P-type carriers in Na4SiO4 in P-1 was studied in r2SCAN+SOC (remark: The holes are so heavy that they may hop rather than move in bands, which the calculation assumes), where its thermopower at 600 K for a doping level of 1e+18 cm⁻³ equals 888 uV/K, its thermopower at 600 K for a doping level of 1e+19 cm⁻³ equals 690 uV/K, its thermopower at 600 K for a doping level of 1e+20 cm⁻³ equals 492 uV/K and its thermopower at 600 K for a doping level of 1e+21 cm⁻³ equals 296 uV/K.
P-type carriers in LiGaS2 in Pna21 was studied in HSE06+SOC, where its thermopower at 600 K for a doping level of 1e+18 cm⁻³ equals 651 uV/K, its thermopower at 600 K for a doping level of 1e+19 cm⁻³ equals 454 uV/K, its thermopower at 600 K for a doping level of 1e+20 cm⁻³ equals 266 uV/K and its thermopower at 600 K for a doping level of 1e+21 cm⁻³ equals 118 uV/K.
Within HSE06+SOC, holes in tetragonal CsN3 in I4/mcm is found to have a thermopower at 600 K for a doping level of 1e+18 cm⁻³ of 868 uV/K, a thermopower at 600 K for a doping level of 1e+19 cm⁻³ of 669 uV/K, a thermopower at 600 K for a doping level of 1e+20 cm⁻³ of 471 uV/K and a thermopower at 600 K for a doping level of 1e+21 cm⁻³ of 274 uV/K.
Within HSE06+SOC, holes in Ga2TeS2 in I41md is found to have a thermopower at 600 K for a doping level of 1e+18 cm⁻³ of 724 uV/K, a thermopower at 600 K for a doping level of 1e+19 cm⁻³ of 526 uV/K, a thermopower at 600 K for a doping level of 1e+20 cm⁻³ of 335 uV/K and a thermopower at 600 K for a doping level of 1e+21 cm⁻³ of 165 uV/K.
Within HSE06+SOC, conduction electrons in Ag9GaS6 in P1 is found to have a thermopower at 600 K for a doping level of 1e+18 cm⁻³ of -347 uV/K, a thermopower at 600 K for a doping level of 1e+19 cm⁻³ of -166 uV/K and a thermopower at 600 K for a doping level of 1e+20 cm⁻³ of -53 uV/K.
P-type carriers in CaAg2F8 in I422 was studied in HSE06+SOC, where its thermopower at 600 K for a doping level of 1e+18 cm⁻³ equals 776 uV/K, its thermopower at 600 K for a doping level of 1e+19 cm⁻³ equals 578 uV/K, its thermopower at 600 K for a doping level of 1e+20 cm⁻³ equals 381 uV/K and its thermopower at 600 K for a doping level of 1e+21 cm⁻³ equals 198 uV/K.
Within r2SCAN+SOC, p-type carriers in NaInSi2O6 pyroxene is found to have a thermopower at 600 K for a doping level of 1e+18 cm⁻³ of 766 uV/K, a thermopower at 600 K for a doping level of 1e+19 cm⁻³ of 568 uV/K, a thermopower at 600 K for a doping level of 1e+20 cm⁻³ of 370 uV/K and a thermopower at 600 K for a doping level of 1e+21 cm⁻³ of 176 uV/K.
Within r2SCAN+SOC, conduction electrons in half-Heusler TbNiSb in F-43m (remark: The undoped crystal's own electrons and holes change the coefficient by 10 μV/K or more up to 10¹⁹ per cm³ at 600 K and up to 10²⁰ at 900 K, and the second set's often at heavier doping and lower temperature too. Those values, of which some even have their sign reversed, hang on the gap, and on giving electrons and holes the same relaxation time. In the DFT code and without spin-orbit coupling, HSE06 gives these bands a gap of 0.47 eV) is found to have a thermopower at 600 K for a doping level of 1e+18 cm⁻³ of -47 uV/K, a thermopower at 600 K for a doping level of 1e+19 cm⁻³ of -415 uV/K, a thermopower at 600 K for a doping level of 1e+20 cm⁻³ of -293 uV/K and a thermopower at 600 K for a doping level of 1e+21 cm⁻³ of -112 uV/K.
Electrons in LaY2TaO7 in Cmcm was studied in r2SCAN+SOC, where its thermopower at 600 K for a doping level of 1e+18 cm⁻³ equals -704 uV/K, its thermopower at 600 K for a doping level of 1e+19 cm⁻³ equals -506 uV/K, its thermopower at 600 K for a doping level of 1e+20 cm⁻³ equals -310 uV/K and its thermopower at 600 K for a doping level of 1e+21 cm⁻³ equals -121 uV/K.
Conduction electrons in ordered InSe0.5S0.5 in R3m was studied in r2SCAN+SOC (remark: The undoped crystal's own electrons and holes change the coefficient by 10 μV/K or more up to 10¹⁸ per cm³ at 300 K, up to 10¹⁹ at 600 K and up to 10²⁰ at 900 K, and the second set's often at heavier doping and lower temperature too. Those values hang on the gap, and on giving electrons and holes the same relaxation time. r2SCAN usually makes a gap too narrow. HSE06 gives these bands a gap of 0.49 eV), where its thermopower at 600 K for a doping level of 1e+18 cm⁻³ equals -79 uV/K, its thermopower at 600 K for a doping level of 1e+19 cm⁻³ equals -269 uV/K, its thermopower at 600 K for a doping level of 1e+20 cm⁻³ equals -208 uV/K and its thermopower at 600 K for a doping level of 1e+21 cm⁻³ equals -92 uV/K.
Conduction electrons in Sr2CuGaO3S in P4/nmm was studied in r2SCAN+SOC, where its thermopower at 600 K for a doping level of 1e+18 cm⁻³ equals -437 uV/K, its thermopower at 600 K for a doping level of 1e+19 cm⁻³ equals -244 uV/K and its thermopower at 600 K for a doping level of 1e+20 cm⁻³ equals -85 uV/K.
Holes in Rb2PtC2 in P-3m1 was studied in HSE06+SOC, where its thermopower at 600 K for a doping level of 1e+18 cm⁻³ equals 724 uV/K, its thermopower at 600 K for a doping level of 1e+19 cm⁻³ equals 525 uV/K, its thermopower at 600 K for a doping level of 1e+20 cm⁻³ equals 326 uV/K and its thermopower at 600 K for a doping level of 1e+21 cm⁻³ equals 116 uV/K.
Within r2SCAN+SOC, p-type carriers in Rh3Bi2S2 in C2/m (remark: The undoped crystal's own electrons and holes change the coefficient by 10 μV/K or more up to 10²¹ per cm³ at 300 K, up to 10²¹ at 600 K and up to 10²¹ at 900 K, and the second set's often at heavier doping and lower temperature too. Those values, of which some even have their sign reversed, hang on the overlap, and on giving electrons and holes the same relaxation time. r2SCAN can close a real gap) is found to have a thermopower at 600 K for a doping level of 1e+18 cm⁻³ of 4 uV/K, a thermopower at 600 K for a doping level of 1e+19 cm⁻³ of 4 uV/K, a thermopower at 600 K for a doping level of 1e+20 cm⁻³ of 4 uV/K and a thermopower at 600 K for a doping level of 1e+21 cm⁻³ of 0 uV/K.
P-type carriers in ZnPSeS2 in C2/m was studied in r2SCAN+SOC, where its thermopower at 600 K for a doping level of 1e+18 cm⁻³ equals 659 uV/K, its thermopower at 600 K for a doping level of 1e+19 cm⁻³ equals 460 uV/K, its thermopower at 600 K for a doping level of 1e+20 cm⁻³ equals 265 uV/K and its thermopower at 600 K for a doping level of 1e+21 cm⁻³ equals 91 uV/K.
Conduction electrons in ordered Hg0.5Cd0.5Te in P-4m2 was studied in r2SCAN+SOC (remark: The undoped crystal's own electrons and holes change the coefficient by 10 μV/K or more up to 10¹⁸ per cm³ at 600 K and up to 10¹⁹ at 900 K, and the second set's often at heavier doping and lower temperature too. Those values hang on the gap, and on giving electrons and holes the same relaxation time. r2SCAN usually makes a gap too narrow. HSE06 gives these bands a gap of 0.45 eV), where its thermopower at 600 K for a doping level of 1e+18 cm⁻³ equals -107 uV/K and its thermopower at 600 K for a doping level of 1e+19 cm⁻³ equals -77 uV/K.
Conduction electrons in β-HfNI was studied in r2SCAN+SOC (remark: The undoped crystal's own electrons and holes change the coefficient by 10 μV/K or more up to 10¹⁹ per cm³ at 900 K, and the second set's often at heavier doping and lower temperature too. Those values hang on the gap, and on giving electrons and holes the same relaxation time. r2SCAN usually makes a gap too narrow. HSE06 gives these bands a gap of 1.32 eV), where its thermopower at 600 K for a doping level of 1e+18 cm⁻³ equals -649 uV/K, its thermopower at 600 K for a doping level of 1e+19 cm⁻³ equals -453 uV/K, its thermopower at 600 K for a doping level of 1e+20 cm⁻³ equals -255 uV/K and its thermopower at 600 K for a doping level of 1e+21 cm⁻³ equals -70 uV/K.
P-type carriers in CdBeSe2 in Cm was studied in r2SCAN+SOC, where its thermopower at 600 K for a doping level of 1e+18 cm⁻³ equals 577 uV/K, its thermopower at 600 K for a doping level of 1e+19 cm⁻³ equals 381 uV/K, its thermopower at 600 K for a doping level of 1e+20 cm⁻³ equals 200 uV/K and its thermopower at 600 K for a doping level of 1e+21 cm⁻³ equals 70 uV/K.
Within HSE06+SOC, p-type carriers in BaZnZr2N4 in Cmcm is found to have a thermopower at 600 K for a doping level of 1e+18 cm⁻³ of 696 uV/K, a thermopower at 600 K for a doping level of 1e+19 cm⁻³ of 498 uV/K, a thermopower at 600 K for a doping level of 1e+20 cm⁻³ of 302 uV/K and a thermopower at 600 K for a doping level of 1e+21 cm⁻³ of 126 uV/K.
Within r2SCAN+SOC, p-type carriers in Sr2P2TeO9 in P-1 (remark: The holes are so heavy that they may hop rather than move in bands, which the calculation assumes) is found to have a thermopower at 600 K for a doping level of 1e+18 cm⁻³ of 739 uV/K, a thermopower at 600 K for a doping level of 1e+19 cm⁻³ of 541 uV/K, a thermopower at 600 K for a doping level of 1e+20 cm⁻³ of 342 uV/K and a thermopower at 600 K for a doping level of 1e+21 cm⁻³ of 142 uV/K.
Within r2SCAN+SOC, p-type carriers in K2ZnBr4 in P21 is found to have a thermopower at 600 K for a doping level of 1e+18 cm⁻³ of 688 uV/K, a thermopower at 600 K for a doping level of 1e+19 cm⁻³ of 490 uV/K, a thermopower at 600 K for a doping level of 1e+20 cm⁻³ of 295 uV/K and a thermopower at 600 K for a doping level of 1e+21 cm⁻³ of 122 uV/K.
Within HSE06+SOC, p-type carriers in filled skutterudite ThFe4P12 is found to have a thermopower at 600 K for a doping level of 1e+18 cm⁻³ of 418 uV/K, a thermopower at 600 K for a doping level of 1e+19 cm⁻³ of 228 uV/K and a thermopower at 600 K for a doping level of 1e+20 cm⁻³ of 83 uV/K.
Conduction electrons in RuBr3 in Pmmn was studied in r2SCAN+SOC (remark: The undoped crystal's own electrons and holes change the coefficient by 10 μV/K or more up to 10¹⁹ per cm³ at 300 K, up to 10²⁰ at 600 K and up to 10²¹ at 900 K, and the second set's often at heavier doping and lower temperature too. Those values hang on the gap, and on giving electrons and holes the same relaxation time. r2SCAN usually makes a gap too narrow. HSE06 gives these bands a gap of 1.11 eV), where its thermopower at 600 K for a doping level of 1e+18 cm⁻³ equals -118 uV/K, its thermopower at 600 K for a doping level of 1e+19 cm⁻³ equals -121 uV/K, its thermopower at 600 K for a doping level of 1e+20 cm⁻³ equals -144 uV/K and its thermopower at 600 K for a doping level of 1e+21 cm⁻³ equals -112 uV/K.
Within r2SCAN+SOC, p-type carriers in C16H16I2O14Zn2 in C2 (remark: The holes are so heavy that they may hop rather than move in bands, which the calculation assumes) is found to have a thermopower at 600 K for a doping level of 1e+18 cm⁻³ of 702 uV/K, a thermopower at 600 K for a doping level of 1e+19 cm⁻³ of 503 uV/K, a thermopower at 600 K for a doping level of 1e+20 cm⁻³ of 303 uV/K and a thermopower at 600 K for a doping level of 1e+21 cm⁻³ of 91 uV/K.
Within r2SCAN+U+SOC, holes in Mg2Mo3O8 in P63mc (remark: The holes are so heavy that they may hop rather than move in bands, which the calculation assumes) is found to have a thermopower at 600 K for a doping level of 1e+18 cm⁻³ of 853 uV/K, a thermopower at 600 K for a doping level of 1e+19 cm⁻³ of 654 uV/K, a thermopower at 600 K for a doping level of 1e+20 cm⁻³ of 456 uV/K and a thermopower at 600 K for a doping level of 1e+21 cm⁻³ of 255 uV/K.
Electrons in Na3B3O4(OH)4 in Cc was studied in HSE06+SOC, where its thermopower at 600 K for a doping level of 1e+18 cm⁻³ equals -507 uV/K, its thermopower at 600 K for a doping level of 1e+19 cm⁻³ equals -311 uV/K and its thermopower at 600 K for a doping level of 1e+20 cm⁻³ equals -134 uV/K.
Conduction electrons in cubic perovskite RbHgF3 was studied in r2SCAN+SOC (remark: The undoped crystal's own electrons and holes change the coefficient by 10 μV/K or more up to 10¹⁸ per cm³ at 900 K, and the second set's often at heavier doping and lower temperature too. Those values hang on the gap, and on giving electrons and holes the same relaxation time. r2SCAN usually makes a gap too narrow. HSE06 gives these bands a gap of 2.21 eV), where its thermopower at 600 K for a doping level of 1e+18 cm⁻³ equals -456 uV/K, its thermopower at 600 K for a doping level of 1e+19 cm⁻³ equals -262 uV/K and its thermopower at 600 K for a doping level of 1e+20 cm⁻³ equals -98 uV/K.
Within r2SCAN+SOC, p-type carriers in SiO2 in R-3 (remark: The holes are so heavy that they may hop rather than move in bands, which the calculation assumes) is found to have a thermopower at 600 K for a doping level of 1e+18 cm⁻³ of 796 uV/K, a thermopower at 600 K for a doping level of 1e+19 cm⁻³ of 598 uV/K, a thermopower at 600 K for a doping level of 1e+20 cm⁻³ of 399 uV/K and a thermopower at 600 K for a doping level of 1e+21 cm⁻³ of 198 uV/K.
P-type carriers in LaAlWO6 in P312 was studied in HSE06+SOC, where its thermopower at 600 K for a doping level of 1e+18 cm⁻³ equals 812 uV/K, its thermopower at 600 K for a doping level of 1e+19 cm⁻³ equals 614 uV/K, its thermopower at 600 K for a doping level of 1e+20 cm⁻³ equals 416 uV/K and its thermopower at 600 K for a doping level of 1e+21 cm⁻³ equals 227 uV/K.
Within HSE06+SOC, conduction electrons in Bi4GeS7 in Cm is found to have a thermopower at 600 K for a doping level of 1e+18 cm⁻³ of -406 uV/K, a thermopower at 600 K for a doping level of 1e+19 cm⁻³ of -239 uV/K and a thermopower at 600 K for a doping level of 1e+20 cm⁻³ of -89 uV/K.
P-type carriers in RbScCr2O8 in C2/m was studied in HSE06+SOC, where its thermopower at 600 K for a doping level of 1e+18 cm⁻³ equals 751 uV/K, its thermopower at 600 K for a doping level of 1e+19 cm⁻³ equals 552 uV/K, its thermopower at 600 K for a doping level of 1e+20 cm⁻³ equals 355 uV/K and its thermopower at 600 K for a doping level of 1e+21 cm⁻³ equals 162 uV/K.
Within r2SCAN+SOC, holes in CuInZrSeS2 in Cmcm (remark: The undoped crystal's own electrons and holes change the coefficient by 10 μV/K or more up to 10¹⁸ per cm³ at 600 K and up to 10¹⁹ at 900 K, and the second set's often at heavier doping and lower temperature too. Those values hang on the gap, and on giving electrons and holes the same relaxation time. r2SCAN usually makes a gap too narrow) is found to have a thermopower at 600 K for a doping level of 1e+18 cm⁻³ of 491 uV/K, a thermopower at 600 K for a doping level of 1e+19 cm⁻³ of 447 uV/K, a thermopower at 600 K for a doping level of 1e+20 cm⁻³ of 257 uV/K and a thermopower at 600 K for a doping level of 1e+21 cm⁻³ of 88 uV/K.
Electrons in CaInAlF6 in P312 was studied in HSE06+SOC, where its thermopower at 600 K for a doping level of 1e+18 cm⁻³ equals -674 uV/K, its thermopower at 600 K for a doping level of 1e+19 cm⁻³ equals -475 uV/K, its thermopower at 600 K for a doping level of 1e+20 cm⁻³ equals -280 uV/K and its thermopower at 600 K for a doping level of 1e+21 cm⁻³ equals -107 uV/K.